With PET-OMAD-S (machine-learned potential), we obtain for Ga₄N₂AsSb [Pmm2] a unit-cell volume (8 atoms) of 142.6 Å³. Calculations on Ga₂InPAs₂ [P3m1] with PBEsol yield a unit-cell volume (12 atoms) of 283.0 Å³. With HSE06, we obtain for TiMo₂TaSi₄ [Pmm2] a unit-cell volume of 117.5 Å³, a number of atoms in the cell of 8 and a volume per atom of 14.69 Å³. With r2SCAN+rVV10, we obtain for Bi2CuInO6 [P21/c] a unit-cell volume of 269.8 Å³ and a number of formula units Z of 2.